Simulation summary

DFT-LDA run on RuIrNiAl3 (#99) finished: average volume per atom = 13 Å³ per atom